Ca2Zn5Ge (Cmcm) by DFT-r2SCAN → 3d orbital population per Zn atom (occupied states) 10, occupied Zn 3d band center relative to the Fermi level -7.40 eV, 4s orbital population per Ge atom (occupied states) 1.8, occupied Ge 4s band center relative to the Fermi level -8.28 eV, 4p orbital population per Ge atom (occupied states) 4.1, occupied Ge 4p band center relative to the Fermi level -2.08 eV